With r2SCAN+rVV10, we obtain for zincblende magnesium selenide a calculated bandgap of 3.30 eV. As measured, it has a band gap of 4.05 eV (zinc blende, 300 K).

Calculations on ordered Hf0.5Ti0.5N (space group P-6m2) with MACE-MPA-0 (machine-learned potential) yield a formation energy from the elements of -1.73 eV/atom.